First-principles data

When Be7SnTe8 (0001) [P3m1, no. 156] is calculated with DFT (PBEsol), the surface energy per unit area is 0.2 J m⁻². We ran DFT (r2SCAN) on Sr3Sn5 (111) [Cmcm, no. 63] and found that its surface energy per unit area is 0.5 J m⁻². We ran r2SCAN+rVV10 on PbTe2 (001) [I4/mcm, no. 140] and found that its surface energy per unit area is 0.4 J m⁻². We ran DFT (r2SCAN) on NaCl-type HgSe (210) (top layer a half-occupied layer of HgSe, then HgSe) and found that its surface energy per unit area is 0.3 J m⁻². When the (001) surface of Tl2CS3 [C2/c] (ending in S over Tl) is calculated with r2SCAN+rVV10, the surface energy per unit area is 0.4 J m⁻². We ran r2SCAN+rVV10 on the (100) surface of Rb2PdH4 [I4/mmm] (6.0 Å film) (remark: doubtful: it includes the strain energy of another functional's geometry) and found that its surface energy per unit area is 0.3 J m⁻². We ran DFT (r2SCAN) on cubic perovskite KBiO3 (210) and found that its surface energy per unit area is 0.9 J m⁻². We ran DFT (r2SCAN) on Ca4N2HBr (01-15) [R-3m, no. 166] and found that its surface energy per unit area is 0.7 J m⁻². We ran DFT (r2SCAN) on BaThFe6Ir2Sb24 (31-42) [R-3, no. 148] (treated as non-magnetic) (remark: may be polar) and found that its surface energy per unit area is 1.0 J m⁻². We ran DFT (r2SCAN) on stannite-type Cu2HgSnS4 (001) (top layer a half-occupied layer of Cu, then 2 S) and found that its surface energy per unit area is 0.3 J m⁻². When CoPdNi (100) [C2/m, no. 12] (21.3 Å thick) is calculated with EAM (force field), the surface energy per unit area is 1.7 J m⁻². We ran SG4 on ScNi2Sb (10-10) [P6_3/mmc, no. 194] (10.9 Å thick) (remark: doubtful: it includes the strain energy of another functional's geometry) and found that its surface energy per unit area is 2.0 J m⁻². When the (001) face of SbO(AsO4) [P2_12_12_1, no. 19] (top layer 2 O, then Sb) is calculated with DFT (r2SCAN), the surface energy per unit area is 1.1 J m⁻². We ran DFT (r2SCAN) on Ga2TiO5 (011) [Cmcm, no. 63] (same facet, different termination) (remark: may be polar) and found that its surface energy per unit area is 1.4 J m⁻². When Zn2HfTiN4 (11-1) [Pc, no. 7] is calculated with DFT (r2SCAN), the surface energy per unit area is 1.9 J m⁻². When LaRuAsO (100) [P4/nmm, no. 129] (8.2 Å thick) is calculated with DFT (LDA) (remark: doubtful: it includes the strain energy of another functional's geometry), the surface energy per unit area is 1.6 J m⁻². When MgAg7 (111) [Fm-3m, no. 225] is calculated with DFT (r2SCAN), the surface energy per unit area is 0.9 J m⁻². We ran SevenNet-0 (machine-learned potential) on LaPdZnGa2 (100) [I-4m2, no. 119] (6.5 Å thick) and found that its surface energy per unit area is 0.9 J m⁻². We ran DFT (r2SCAN) on the (010) surface of YMoB4 [Pbam] (ending in B over B and Y) and found that its surface energy per unit area is 2.8 J m⁻². When zinc blende BeSe (110) [F-43m, no. 216] is calculated with DFT (r2SCAN), the surface energy per unit area is 0.6 J m⁻². We ran DFT (r2SCAN) on LaCoSi2 (101) [Cmcm, no. 63] and found that its surface energy per unit area is 1.3 J m⁻². When LaWB4 (131) [Cmmm, no. 65] is calculated with DFT (r2SCAN), the surface energy per unit area is 2.1 J m⁻². When YB2C (201) [Pbam, no. 55] (top layer B, then B and Y) is calculated with DFT (r2SCAN), the surface energy per unit area is 1.7 J m⁻². We ran r2SCAN+rVV10 on ordered GaSb0.5As0.5 (110) [Pna2_1, no. 33] and found that its surface energy per unit area is 0.7 J m⁻². When the (10-1) surface of Se2O5 [P21/c] is calculated with r2SCAN+rVV10, the surface energy per unit area is 0.2 J m⁻². We ran DFT (PBEsol) on Ta5Cr (110) [C2/m, no. 12] (9.1 Å thick) and found that its surface energy per unit area is 2.9 J m⁻². When FeB4O7 (10-1) [P2_1/m, no. 11] (top layer O, then B) is calculated with r2SCAN+U, the surface energy per unit area is 0.9 J m⁻². We ran DFT (r2SCAN) on LuCoSi (102) [Pnma, no. 62] and found that its surface energy per unit area is 1.7 J m⁻². We ran DFT (r2SCAN) on BC2N (01-18) [R3m, no. 160] (remark: may be polar) and found that its surface energy per unit area is 3.3 J m⁻². When CrRu6Ga4Al (100) [Immm, no. 71] is calculated with DFT (r2SCAN), the surface energy per unit area is 2.1 J m⁻². We ran DFT (r2SCAN) on Sc7Te (001) [Cmcm, no. 63] (top layer a half-occupied layer of ScTe, then Sc) and found that its surface energy per unit area is 1.1 J m⁻². When MnPt8 (411) [I4/mmm, no. 139] is calculated with DFT (r2SCAN), the surface energy per unit area is 1.9 J m⁻².